Calculations on LaIr3PtBe4 (P4/nmm, tetragonal) with r²SCAN yield a cell volume V (18 atoms) of 248.6 Å³ and a volume per atom of 13.81 Å³.
With r²SCAN, we obtain for Mg3La4Ge (P4/mmm, tetragonal) a cell volume V (Z = 1) of 240.7 Å³.
Calculations on MoSi2 (Fm-3m, cubic) with PET-OMAD-S (machine-learned potential) yield a cell volume V (12 atoms) of 194.0 Å³.
With WC, we obtain for Mn3Ge (Pm-3m, cubic) a cell volume V (4 atoms) of 47.01 Å³.